Computed values

We ran r²SCAN with HSE06 band edges on F on O's site in GaNbO4 (C2/m) (site 4i at 0.14 0 0.02) (remark: further charges may be stable) and found that its emission width at 300 K (hole capture at charge 0) is 0.62 eV. When a (100)-oriented Cs2GeI4 surface (I4/mmm, tetragonal) (5.8 Å thick) is calculated with r2SCAN meta-GGA, the surface energy is 0.11 J/m2. When CuPd6Fe (P4/mmm, tetragonal) is calculated with r2SCAN meta-GGA, the colour CIELAB (L*) is 86, the colour CIELAB (a*) is 1, the colour CIELAB (b*) is 3 and the colour CIELAB (C*) is 3. We ran r²SCAN+rVV10 on tetragonal YSi2(101)/Bi2Te3(0001) (remark: this method failed a lab check: work of separation) and found that its work of separation is 0.867 J/m².